First-principles data

Calculations on ScLaBa3S6 (R-3c, rhombohedral) with r2SCAN yield a band gap E_g neglecting spin-orbit coupling (r2SCAN) of 2.39 eV.

Calculations on WLi6O6 (R-3, rhombohedral) with r2SCAN yield a band gap E_g neglecting spin-orbit coupling (r2SCAN) of 3.88 eV.

With r2SCAN, we obtain for PdHgRb2Br6 (I4/mmm, tetragonal) a band gap E_g neglecting spin-orbit coupling (r2SCAN) of 0.75 eV.

Calculations on RhKBr4 (C2/c, monoclinic) with r2SCAN yield a band gap E_g neglecting spin-orbit coupling (r2SCAN) of 1.78 eV.

With r2SCAN, we obtain for C9H16N2O4S (P21, monoclinic) a band gap E_g neglecting spin-orbit coupling (r2SCAN) of 4.98 eV.

Calculations on Ag2CeRb2S4 (C2/m, monoclinic) with r2SCAN yield a band gap E_g neglecting spin-orbit coupling (r2SCAN) of 0.56 eV.

With r2SCAN, we obtain for CdRb2Fr2Sb2 (R-3m, rhombohedral) a band gap E_g neglecting spin-orbit coupling (r2SCAN) of 0.81 eV.

With r2SCAN, we obtain for BiCa2NaCl8 (P2/m, monoclinic) a band gap E_g neglecting spin-orbit coupling (r2SCAN) of 4.09 eV.

Calculations on Cd4MgSe5 (I-4, tetragonal) with r2SCAN yield a band gap E_g neglecting spin-orbit coupling (r2SCAN) of 1.51 eV.

With r2SCAN, we obtain for NaZn2GaS4 (I-42m) a band gap E_g neglecting spin-orbit coupling (r2SCAN) of 2.69 eV.

With r2SCAN, we obtain for HgRb3Ge2Br9 (P-3m1, trigonal) a band gap E_g neglecting spin-orbit coupling (r2SCAN) of 0.66 eV.

With r2SCAN, we obtain for Sn3Co2Te3 (R-3, rhombohedral) a band gap E_g neglecting spin-orbit coupling (r2SCAN) of 0.73 eV.

With r2SCAN, we obtain for GaAgCs2F6 (Fm-3m, cubic) a band gap E_g neglecting spin-orbit coupling (r2SCAN) of 3.42 eV.

With r2SCAN, we obtain for C10H8O3 (P-1, triclinic) a band gap E_g neglecting spin-orbit coupling (r2SCAN) of 2.89 eV.

With r2SCAN, we obtain for Sr2Cs3Br4Cl3 (Imm2, orthorhombic) a band gap E_g neglecting spin-orbit coupling (r2SCAN) of 5.18 eV.

With r2SCAN, we obtain for anhydrite III (calcium sulfate) (P6422, hexagonal) a band gap E_g neglecting spin-orbit coupling (r2SCAN) of 6.54 eV.